Computed values

Formula; Symmetry; Functional; Colour CIELAB (L*); Colour CIELAB (a*); Colour CIELAB (b*); Colour CIELAB (C*)
CoN; F-43m; r²SCAN; 85; 0.00; 4; 4
Zr2Ti3Ru; R-3m; r²SCAN; 81; -4; 1; 4